{"compound": "Sr2Rh3AgSn4", "space_group": "P-4m2", "system": "119Sn Mössbauer spectrum", "method": "r2SCAN", "⟨δ⟩ relative to CaSnO3 or SnO2 [mm/s]": 1.78}
{"compound": "tetragonal Sr2Pt3AuSn4", "space_group": "P-4m2", "system": "Mössbauer hyperfine parameters of 119Sn", "method": "r2SCAN", "⟨δ⟩ relative to CaSnO3 or SnO2 [mm/s]": 1.74}
{"compound": "tetragonal La2Pt4Sn3Sb", "space_group": "P-4m2", "system": "Mössbauer hyperfine parameters of 119Sn", "method": "r2SCAN", "⟨δ⟩ relative to CaSnO3 or SnO2 [mm/s]": 1.63}
{"compound": "orthorhombic Ca2PdPtSn4", "space_group": "Amm2", "system": "Mössbauer hyperfine parameters of 119Sn", "method": "r2SCAN", "⟨δ⟩ relative to CaSnO3 or SnO2 [mm/s]": 2.07}
{"compound": "LiTmSn", "space_group": "P63mc", "system": "119Sn Mössbauer spectrum", "method": "r2SCAN", "⟨δ⟩ relative to CaSnO3 or SnO2 [mm/s]": 1.73}
{"compound": "monoclinic SrSn5Br12", "space_group": "C2/m", "system": "Mössbauer hyperfine parameters of 119Sn", "method": "r²SCAN+rVV10", "⟨δ⟩ relative to CaSnO3 or SnO2 [mm/s]": 4.26}
{"compound": "triclinic Ca2YFe3Sn2O12", "space_group": "P1", "system": "Mössbauer hyperfine parameters of 119Sn", "method": "r2SCAN", "⟨δ⟩ relative to CaSnO3 or SnO2 [mm/s]": 0.19}
{"compound": "CaRhSn5", "space_group": "P4/mmm", "system": "119Sn Mössbauer spectrum", "method": "r2SCAN", "⟨δ⟩ relative to CaSnO3 or SnO2 [mm/s]": 2.37}
{"compound": "orthorhombic Ca3Cu4Sn4", "space_group": "Immm", "system": "Mössbauer hyperfine parameters of 119Sn", "method": "r2SCAN", "⟨δ⟩ relative to CaSnO3 or SnO2 [mm/s]": 1.87}